DFT results

r2SCAN+rVV10 gives Ca3Tl3SeS2Cl3 [Cm] a volume of the conventional unit cell (24 atoms) of 673.3 Å³ and a volume per atom of 28.05 Å³.
PBEsol gives Ru$_2$NF$_2$Cl [Pmmm] a volume of the conventional unit cell (6 atoms) of 80.35 Å³.
revPBE+D3(BJ) predicts that Sn3GeO8 [C222] has a volume of the conventional unit cell (24 atoms) of 319.7 Å³.
WC gives Ti2Co3Ga [R-3m] a volume of the conventional unit cell (hexagonal axes, Z = 3) of 226.0 Å³.